Formula	Space group	System	Theory	Result
Al4C2Ge	Fd-3m	-	PET-MAD, harmonic, on a structure that the potential relaxed and DFT didn't	ratio of the lowest phonon gap's upper edge to its lower (1 if there is no gap) by a learned potential 1.12; zero-point energy by a learned potential 68.2 meV per atom; vibrational entropy at 298 K by a learned potential 122.5 J/(mol K)
Ni3PtSr2	R-3m	on the lattice of Sr2PtPd3	PBEsol+DMFT	electronic heat capacity coefficient γ 35.160 mJ/(mol K²)
Al5Ni4Ta	P4/mmm	-	r2SCAN	energy above hull 28 meV/atom; cohesive energy 5.06 eV/atom; states at Fermi level 0.36 per eV per atom; unenhanced Sommerfeld coefficient 8.6 mJ/(mol K²); density 7.22 g/cm³; formation energy with spin-orbit coupling -0.605 eV/atom
Fe3Sn2	-	-	r2SCAN	volume change on forming from the elements -9.06 %; heat of formation 9.85 kJ/mol; energy above competing phases 10.0 kJ/mol
AgAlIn4Se8	P-42m	-	r2SCAN+rVV10	isochoric heat capacity (50 K) 141 J/(mol K); isochoric heat capacity (100 K) 242 J/(mol K); isochoric heat capacity (200 K) 312 J/(mol K); isochoric heat capacity (298 K) 332 J/(mol K); isochoric heat capacity (600 K) 344 J/(mol K); isochoric heat capacity (1000 K) 347 J/(mol K)
Ag2InNi3	C2	-	PBEsol+DMFT	electronic heat capacity coefficient γ 18.390 mJ/(mol K²)
W3Co4Ag	P3m1	on the lattice of Ti3Co4Ag	PBEsol+DMFT	electronic heat capacity coefficient γ 67.264 mJ/(mol K²)
AlCr2W	Fm-3m	-	r2SCAN	energy above hull 62 meV/atom; cohesive energy 4.70 eV/atom; states at Fermi level 0.09 per eV per atom; unenhanced Sommerfeld coefficient 0.84 mJ/(mol K²); density 9.57 g/cm³; formation energy with spin-orbit coupling -0.051 eV/atom
NSb2Zr6	C2/m	-	r2SCAN	energy above hull 43 meV/atom; cohesive energy 5.80 eV/atom; states at Fermi level 0.53 per eV per atom; unenhanced Sommerfeld coefficient 11.34 mJ/(mol K²); density 7.29 g/cm³; formation energy with spin-orbit coupling -0.914 eV/atom
BaO4Y2	Pnma	-	r2SCAN	vibrational entropy (50 K) 11.2 J/(mol K); vibrational entropy (100 K) 43.4 J/(mol K); vibrational entropy (200 K) 111.3 J/(mol K); vibrational entropy (298 K) 165.9 J/(mol K); vibrational entropy (600 K) 277.2 J/(mol K); vibrational entropy (1000 K) 364.0 J/(mol K)
CaCu2F9Rb3	P-3m1	-	r2SCAN	energy above hull 37 meV/atom; cohesive energy 4.13 eV/atom; states at Fermi level 0.08 per eV per atom; unenhanced Sommerfeld coefficient 3.0 mJ/(mol K²); density 4.47 g/cm³
F6Sn2Zn	P21/c	-	r2SCAN	isochoric heat capacity (50 K) 64.8 J/(mol K); isochoric heat capacity (100 K) 117.0 J/(mol K); isochoric heat capacity (200 K) 176.4 J/(mol K); isochoric heat capacity (298 K) 198.9 J/(mol K); isochoric heat capacity (600 K) 217.8 J/(mol K); isochoric heat capacity (1000 K) 222.3 J/(mol K)
CuLa2PdSi2	P-6m2	-	r2SCAN	energy above hull 10 meV/atom; cohesive energy 5.02 eV/atom; states at Fermi level 0.30 per eV per atom; unenhanced Sommerfeld coefficient 4.26 mJ/(mol K²); density 6.32 g/cm³
Ir5CuAl4	P4/mmm	-	r2SCAN	energy above hull 27 meV/atom; cohesive energy 6.21 eV/atom; states at Fermi level 0.23 per eV per atom; unenhanced Sommerfeld coefficient 5.4 mJ/(mol K²); density 14.14 g/cm³; formation energy with spin-orbit coupling -0.793 eV/atom
HoMnSi	Pnma	-	r2SCAN	energy above hull 0.0 meV/atom; states at Fermi level 0.75 per eV per atom; unenhanced Sommerfeld coefficient 5.31 mJ/(mol K²); density 7.33 g/cm³; net moment without 4f moments 0.00 μB per formula unit
Pt3RuSi4Zr2	P-4m2	at 20 GPa	PBEsol+DMFT	electronic heat capacity coefficient γ 7.52 mJ/(mol K²)